- BiThNTe2 [P4/nmm]: r2SCAN+rVV10 formation enthalpy -1.12 eV atom⁻¹
- Ti3Fe8Al [P3m1]: r2SCAN meta-GGA (remark: doubtful) D_calc 6.537 g/cc, mean nearest-neighbour distance 2.516 Å, unit cell dimension a 4.813 Å, lattice constant c 7.818 Å, mean radius of the first coordination shell around the iron site 2.581 Å
- monoclinic Cd2Rb2O3 [P21/c]: r2SCAN shifted to the HSE06 gap long-wavelength limit of the optical refractive index n_∞ 1.96, high-frequency dielectric constant 3.86, optical constant n at 589 nm 2.27, long-wavelength birefringence 0.040, birefringence at 589 nm 0.125, absorption threshold for vertical transitions at α = 1 μm⁻¹ 2.00 eV
- amorphous Ni68Si27Ta5: r2SCAN meta-GGA (remark: a learned potential made the glass) material density 8.365 g/cc, mean coordination 12.003, avg. bond length 2.498 Å, ΔE_f -0.376 eV atom⁻¹
- FePt3 [I4/mmm]: DFT-LDA (remark: doubtful: the result may have an error that comes from the set-up or the analysis) E_MAE (easy axis > 0) -0.243 meV per atom, magneto-crystalline anisotropy energy (MAE) per volume (positive values favour an easy axis) -2.782 MJ/m³ [measured: FePt3 (chemically disordered, Fm-3m): magnetic anisotropy constant = 0.006 MJ/m³ (film, uniaxial Ku, disordered by ion irradiation)]
- tetragonal NiSrC2 [P41], temperature: 600, bands: hse06, carriers: electrons, doping: 19: strained cells' levels (r2SCAN, without spin-orbit coupling) deformation potential Ξ of the conduction band 1.0 eV
- tetragonal SnSrS2F [P4/nmm]: r2SCAN meta-GGA bulk modulus K 54 GPa
- triclinic Pb2Li6O7 [P-1]: r2SCAN meta-GGA E_hull 16 meV per atom, cohesion energy 3.99 eV atom⁻¹, D_calc 5.53 g/cc, energy of formation including the spin-orbit interaction -1.630 eV atom⁻¹
- BaPdSn2 [Cmcm]: DFT (PBEsol) formation enthalpy -0.74 eV atom⁻¹
- monoclinic In2AgAsTe2 [Cc], temperature: 600, bands: hse06, carriers: electrons, doping: 19: strained cells' stresses (r2SCAN+rVV10) longitudinal elastic stiffness given to AMSET 71 GPa
- orthorhombic SnNaCs2Sb2 [Ibam]: r2SCAN+rVV10 NN Sn–Sb separation 3.00 Å, NN Na–Sb separation 3.19 Å, NN Cs–Na separation 3.90 Å
- hexagonal Pd4V3 [P6/mmm]: r2SCAN meta-GGA formation enthalpy -0.17 eV atom⁻¹